First-principles data

DFT (r2SCAN) predicts that LaNi9Si4 (I4/mcm) has a total magnetic moment of 0.00 μB per formula unit.

DFT (PBE) predicts that Y3MnTe6 (R3) has a total spin moment of 4.01 μB/formula unit.

PBE0 gives Rb2LaF5 (Pnma) a magnetic moment of 0.00 μB/formula unit.

r²SCAN+U predicts that CaV2Cl6 (P-31m) has a net magnetic moment of 0.00 μB per formula unit.

DFT (r2SCAN) predicts that Li5Bi (R-3m) has a magnetic moment of 0.00 μB per formula unit.

hybrid DFT (HSE06) gives CoPt2Ni3 (P3m1) (remark: another spin order may be lower) a total magnetization per formula unit of 5.06 μB.

DFT (PBEsol) gives MoCo8 (I4/mmm) a net moment of 8.90 μB/formula unit.

DFT (r2SCAN) gives LiGeBO4 (I-4) a total spin moment per formula unit of 0.00 μB.

DFT (r2SCAN) gives CoNiCu2 (Cmmm) (remark: another spin order may be lower) a magnetic moment per formula unit of 2.37 μB.

r²SCAN+rVV10 predicts that LaNi3 (Pmma) (remark: the magnetic order is undecided) has a net moment of 0.57 μB/formula unit.

DFT (r2SCAN) gives Mg4HgS5 (I-4) a magnetic moment of 0.00 μB/formula unit.

DFT (r2SCAN) gives TiNi8 (I4/mmm) a magnetic moment of 3.49 μB per formula unit.